Simulation summary

formula	space group	theory	result
YZr$_3$	Pm$\bar{3}$m, No. 221	DFT (r2SCAN)	cell volume V (Z = 1) 100.4 Å³
Ni3Si2	Fdd2	DFT (r2SCAN)	unit cell volume (Z = 8) 429.2 Å³; volume per atom 10.73 Å³
CuAlSi2O6	R32	DFT (PBEsol)	cell volume (hexagonal axes) 248.1 Å³; number of formula units Z 3
In$_2$Ga$_2$AsSb$_3$	Pmm2, No. 25	SevenNet-0 (machine-learned potential)	unit-cell volume (8 atoms) 251.9 Å³
LaBiTiAlO$_6$	R3, No. 146	MACE-MPA-0 (machine-learned potential)	unit cell volume (hexagonal axes, Z = 3) 358.5 Å³
Y$_2$Ni$_2$Te	P$\bar{6}$m2, No. 187	DFT (PBEsol)	volume of the conventional unit cell (5 atoms) 107.3 Å³
Pb2MoWO8	I-4	DFT (PBEsol)	cell volume (24 atoms) 354.1 Å³
K$_2$B$_2$Se$_7$	C2/c, No. 15	r2SCAN+rVV10	unit cell volume (44 atoms) 1133 Å³